Calculated properties

Compound  Space group  Case  Theory  Result
Sb2Si3O9  P63/m  at 300 K  r2SCAN+rVV10  lattice thermal conductivity 2.5 W m⁻¹ K⁻¹; phonon thermal conductivity of the isotopically pure crystal 2.6 W m⁻¹ K⁻¹; lattice thermal conductivity of a polycrystal with 100 nm grains 1.8 W m⁻¹ K⁻¹; phonon thermal diffusivity D_ph 1.2 mm²/s; isochoric heat capacity Cv 2.06 MJ/(m³ K); heat-capacity-weighted relative anharmonic linewidth (% of phonon frequency) 2.8
Fe5Ni4  I4/mmm  -  DFT-r2SCAN  particle elongation (Gibbs–Wulff construction) 1.04; flatness of the equilibrium crystal shape 1; Wulff area ratio A_{hkl}/A_total for the dominant form 45 %; area-weighted mean surface energy from the Wulff construction 2.36 J/m²; E_form (5 nm NP) 0.157 eV per atom; particle sphericity from the Wulff construction 0.96
Zn5CN2  P2_1  -  r2SCAN+rVV10  mass density 5.56 g cm⁻³; decomposition energy ΔE_d (compound minus competing phases) 38 meV per atom; E_coh per atom 3.26 eV per atom; Fermi-level density of states 0.10 per eV per atom
RuCuAl6  Cmmm  -  DFT-PBEsol  lowest optical phonon frequency at Γ (imaginary shown as negative) 70.05 cm-1; EPC constant λ 0.515; mean free path of electrons at 300 K 7.786 nm
HfZrCu2  P4/mmm  -  DFT-r2SCAN  electronic density of states N(E_F) with SO coupling 0.62 per eV per atom; cohesive energy per atom with spin-orbit coupling (SOC) 4.97 eV per atom
Sc2SeS  R-3m  -  DFT-r2SCAN  mass density 4.39 g cm⁻³; decomposition energy ΔE_d (compound minus competing phases) 41 meV per atom; E_coh per atom 5.36 eV per atom; Fermi-level density of states 0.48 per eV per atom
SrSc2S4  Pnma  -  DFT-r2SCAN  average on-site IFC (Sr) 79 N/m; average on-site IFC (Sc) 130 N/m; average on-site IFC (S) 111 N/m
Rb2BaCd2Se3S  Cm  -  DFT-PBEsol  calculated electronic band gap 1.28 eV
AgCu5F12  P-1  -  r2SCAN+U  mean Bader charge on silver atoms 1.29 e; mean Bader charge on copper atoms 1.45 e; mean Bader charge on fluorine atoms -0.71 e
CaY3Te4  Cmmm  -  r2SCAN+rVV10  Y 4d orbital occupancy per atom 2.3; Te 5s orbital occupancy per atom 1.7; occupied Te 5s band centre relative to E_F -12.88 eV; Te 5p orbital occupancy per atom 4.7; occupied Te 5p band centre relative to E_F -4.54 eV
CaScSe2  R-3m  -  PET-MAD-S 1.6 (machine-learned potential)  C44 53.94 GPa; Hill-averaged Poisson ratio 0.254; polycrystalline longitudinal elastic wave velocity v_l 5.200 km/s; transverse elastic wave velocity in the polycrystal 2.988 km/s; Debye temperature (elastic) 348.1 K
Al4SnTe7  Pmn2_1  -  r2SCAN+rVV10 shifted to the HSE06 gap  calculated absorption onset relative to the band gap 0.22 eV; direct absorption onset at α = 10 μm⁻¹ 2.82 eV; optical absorption coefficient for vertical transitions at a wavelength of 589 nm 0.00 per μm; ideal PCE at 0.5 μm absorber thickness (direct transitions only) 14.3 %
CdSiAs2 (110) [I-42d] deposited on InGaP2 (112) [P-4m2] [zincblende (110)], fit 3  -  -  r2SCAN+rVV10  reversible work per unit area to separate the interface into two free surfaces 1.59 J/m²; shortest interatomic distance across the interface 2.29 Å; interface dipole Δ -0.07 eV
HfIr3/GaN (000-1) interface  -  -  DFT-r2SCAN  specific interfacial energy 1.64 J/m²
Nb4WC2N3  P-6m2  -  DFT-HSE06  N(E) within ~0.4 eV of E_F 0.264 states/eV per atom
LaCrCl2F4  I4/mmm  spins antiparallel between neighbouring (101) planes  DFT-r2SCAN  mass density 3.055 g cm⁻³; mean nearest-neighbour (NN) spacing 2.067 Å